Simulation summary

Calculations on electron transport in B12 Cl1 H12 Rb3 (space group R-3m, No. 166) with HSE06 + spin-orbit coupling yield a thermopower at 900 K for a doping level of 1e+18 cm⁻³ of -536 uV/K, a thermopower at 900 K for a doping level of 1e+19 cm⁻³ of -339 uV/K and a thermopower at 900 K for a doping level of 1e+20 cm⁻³ of -160 uV/K.
With HSE06, we obtain for La2 S3 (space group Pnma, No. 62) an ion-clamped dielectric constant of 6.49, a RI of 2.55, a n_max − n_min of 0.035, a below-gap reflectance of 0.190 and an electronic contribution to the polarizability of 19.3 Å³ per formula unit. In the lab, La2 S3 (γ, Th3P4-defect structure, I-43d) shows an electronic permittivity of 7 and a refractive index of 2.8 (at 550 nm).